Calculated properties

Crystal	Space group	Functional	Result
K2NiO3	Cmcm	r2SCAN+U	conventional cell volume (Z = 4) 388.3 Å³
InGaAlSb₃	Cc, monoclinic	MACE-MPA-0 (machine-learned potential)	cell volume V (Z = 4) 761.8 Å³
La₃GaCl₃	Pm-3m, cubic	r2SCAN+rVV10	cell volume 210.5 Å³; number of atoms in the cell 7
BaSnS₃	P6₃/mmc, hexagonal	DFT-PBE	unit cell volume 266.5 Å³; number of atoms in the cell 10
MoPd5Cu2	Fmmm	DFT-r2SCAN	unit-cell volume (32 atoms) 449.7 Å³
ScAlO₃	Cm, monoclinic	SevenNet-l3i5+D3(BJ) (machine-learned potential)	unit-cell volume 220.2 Å³; number of formula units Z 4
Sc₂PdAg	Immm, orthorhombic	DFT-r2SCAN	conventional cell volume 150.8 Å³; number of formula units Z 2; volume per atom 18.85 Å³
TbSn₃Bi₅	P4/nmm, tetragonal	r2SCAN+rVV10	unit-cell volume 561.6 Å³; number of atoms in the cell 18; volume per atom 31.20 Å³
W₃Mo₅	Im-3m, cubic	DFT-r2SCAN	cell volume 251.8 Å³; number of formula units Z 2
LiH₃N₃C₃S₃Cl	R3m, rhombohedral	PBEsol0	unit-cell volume (hexagonal axes) 673.4 Å³; number of atoms in the cell 42; volume per atom 16.03 Å³
MgSnO3	Pnma	PET-MAD-S 1.6 (machine-learned potential)	unit cell volume 219.3 Å³; number of atoms in the cell 20; volume per atom 10.96 Å³
h-YMnO₃	P6₃cm, hexagonal	DFT-PBEsol	volume of the unit cell 362.1 Å³; number of atoms in the cell 30